| Crystal | Symmetry | Case | Functional | Remark | Result |
|---|---|---|---|---|---|
| BaAu2GaAl | I-4m2 | - | r2SCAN | - | optical reflectivity R at 450 nm 58 %; optical reflectivity R at 550 nm 66 %; optical reflectivity R at 633 nm 67 %; optical reflectivity R at 650 nm 66 % |
| BiTb2O2 | #139 | neutral Bi vacancy, Bi-rich chemical potentials | r2SCAN | - | defect formation energy without geometry optimisation 1.65 eV |
| BaAl2Ge2 | Pnma | holes | r²SCAN + SOC | The undoped crystal's own electrons and holes change the coefficient by 10 μV/K or more up to 10²⁰ per cm³ at 300 K, up to 10²⁰ at 600 K and up to 10²⁰ at 900 K, and the second set's often at heavier doping and lower temperature too. Those values, of which some even have their sign reversed, hang on the overlap, and on giving electrons and holes the same relaxation time. r2SCAN can close a real gap. HSE06 gives these bands no gap | S (600 K, doping 1e+18 cm⁻³) -25 μV K⁻¹; S (600 K, doping 1e+19 cm⁻³) -22 μV K⁻¹; S (600 K, doping 1e+20 cm⁻³) 12 μV K⁻¹; S (600 K, doping 1e+21 cm⁻³) 54 μV K⁻¹ |
| Ru3Ge | #225 | - | LDA | - | computed band-gap energy 0.00 eV |